Computed values

| crystal | symmetry | case | theory | remark | result |
|---|---|---|---|---|---|
| Ti3Fe2Pt | P4/mmm, No. 123 | - | r2SCAN | - | DOS within ~0.2 eV of E_F 0.589 states/eV per atom; G_Hill 87.98 GPa; aggregate Young's modulus Y (VRH) 230.9 GPa; elastic stiffness constant C11 385.2 GPa; elastic stiffness constant C12 83.31 GPa; elastic stiffness constant C13 141.7 GPa |
| PdB3 | P-6m2, No. 187 | - | r2SCAN+SOC | - | DOS within ~0.2 eV of E_F 0.300 states/eV per atom; avg. Fermi velocity v_F 5.743 10⁵ m/s |
| LaAu3Al2 | P6/mmm | - | MS-PBEl | - | DOS within ~0.2 eV of E_F 0.479 states/eV per atom |
| TiNb4AlC2 | P-6m2, No. 187 | - | r2SCAN | - | DOS within ~0.2 eV of E_F 0.745 states/eV per atom |
| elemental selenium (Se) | Pm-3m, No. 221 | at 1.5 GPa | WC | - | DOS within ~0.2 eV of E_F 0.471 states/eV per atom; avg. Fermi velocity v_F 16.65 10⁵ m/s |
| Sr2PdGa3 | Pmm2, No. 25 | - | mBEEF | - | DOS within ~0.2 eV of E_F 0.570 states/eV per atom |
| CsGaCl3 | Pm-3m | started as Pm-3m | WC | - | DOS within ~0.2 eV of E_F 0.178 states/eV per atom |
| CaMgCu | I4mm, No. 107 | - | HSE06 | doubtful | DOS within ~0.2 eV of E_F 0.525 states/eV per atom |
| Ba3Si4 | Immm, No. 71 | - | PBEsol | - | DOS within ~0.2 eV of E_F 0.571 states/eV per atom |
| LaPd4Pt | Cmmm, No. 65 | - | r2SCAN+SOC | - | DOS within ~0.2 eV of E_F 0.696 states/eV per atom |
| RuPtP | F-43m, No. 216 | +1% biaxial strain in the (110) plane | HSE06 | - | DOS within ~0.2 eV of E_F 0.261 states/eV per atom; avg. Fermi velocity v_F 10.92 10⁵ m/s |
| AlP2 | P6/mmm, No. 191 | - | r2SCAN | - | DOS within ~0.2 eV of E_F 0.399 states/eV per atom; avg. Fermi velocity v_F 12.04 10⁵ m/s |